DFT results

r2SCAN with HSE06 band edges gives a sodium-on-neodymium antisite in Ruddlesden–Popper NaNdTiO$_4$ [P4/nmm, #129] (remark: The perfect crystal gains by a distortion that a defect or a carrier set off in another calculation, so it is probably unstable at 0 K, and these numbers are for the undistorted form; 4f levels left out) an E(−/2−) - E$_{VBM}$ of 1.30 eV and an E$_{CBM}$ - E(−/2−) of 2.98 eV.
r2SCAN+D3(BJ) gives a sheet of W2Mo3S5Se5 [Cm] (2 layers) an energy of cleavage of 0.47 J/m².
DFT (r2SCAN) predicts that CrNiIr$_2$ [I4/mmm, #139] has an average Bader volume per Cr atom of 9.0 Å3, an average Bader volume per Ni atom of 10.1 Å3 and an average Bader volume per Ir atom of 16.4 Å3.
DFT (r2SCAN) gives AgZn$_2$MnS$_4$ [I$\bar{4}$2m, #121] a V/N of 20.6 Å³ per atom.
HSE06 + SOC predicts that hole transport in potassium permanganate [Pnma, #62] (remark: The holes are so heavy that they may hop rather than move in bands, which the calculation assumes) has a S (900 K, doping 1e+18 cm⁻³) of 858 μV/K, a S (900 K, doping 1e+19 cm⁻³) of 660 μV/K, a S (900 K, doping 1e+20 cm⁻³) of 462 μV/K and a S (900 K, doping 1e+21 cm⁻³) of 265 μV/K.
DFT (r2SCAN) gives Yb$_7$Au$_3$ [P6$_3$mc, #186] a Drude plasma energy ħΩ_p of 1.74 eV, an RMS Fermi velocity of 1.96 ×10⁵ m/s, a product of electrical resistivity ρ and carrier mean free path λ of 34.0 ×10⁻¹⁶ Ω m², a plasma frequency along the direction where it is lowest of 1.65 eV, an ω$_p$,max of 1.90 eV and a ρλ along the most favorable axis of 28.0 ×10⁻¹⁶ Ω m².
DFT (PBEsol) predicts that MgV$_2$ZrO$_6$ [R3, #146] (FM ordering) has a formation energy of -2.74 eV atom⁻¹.
DFT (r2SCAN) gives YPt$_2$Au [I$\bar{4}$m2, #119] an avg. Bader charge (Y) of 1.81 e, an avg. Bader charge (Pt) of -0.67 e and an avg. Bader charge (Au) of -0.46 e.
DFT (r2SCAN) gives YCoRh$_2$C [P4/mmm, #123] an absorptive part of the interband relative permittivity at 3 eV of 13 and an absorptive part of the interband relative permittivity at 5 eV of 10.
r2SCAN with HSE06 band edges predicts that Si on Al's site in CaAl2O4 [P21/c] (site 4e at 0.23 0.06 0.37, in the growth that favours it most) (remark: further charges may be stable) has a formation energy (E$_F$ = E$_g$/2) of -0.82 eV.
DFT (r2SCAN) predicts that Sr$_6$CuAg$_3$ [P2$_1$/m, #11] has a Cu–Ag nearest-neighbor distance of 2.77 angstrom, a NN Ag–Ag separation of 2.83 angstrom, a Sr–Cu nearest-neighbor distance of 3.19 angstrom and a Sr–Ag nearest-neighbor distance of 3.20 angstrom.
DFT (r2SCAN) predicts that Au$_{13}$Cu$_2$ [P$\bar{1}$, #2] has a formation energy of -0.01 eV atom⁻¹.
DFT (r2SCAN) predicts that MgAg$_6$Ge [P4/mmm, #123] has an absorption cross section per particle volume (C$_{abs}$/V) for a small sphere immersed in water, 400 to 700 nm of 23 μm²/μm³ and an absorption cross section per particle volume (C$_{abs}$/V) for a small sphere immersed in water, 700 to 1350 nm of 2.4 μm²/μm³.
DFT (r2SCAN) gives Sn$_4$Sb [C2/m, #12] a root mean square Fermi velocity of 11.84 10⁵ m/s, a plasma energy along the a direction of 8.41 eV, a plasma frequency along the b axis of 7.90 eV and a plasma energy along the c direction of 8.23 eV.
r2SCAN+U gives TiV$_2$O$_6$ [P4$_2$/mnm, #136] a formation energy of -2.73 eV atom⁻¹.
DFT (r2SCAN) predicts that MnAu$_4$ [I4/m, #87] has an elastic stiffness C16 of -5.5 GPa.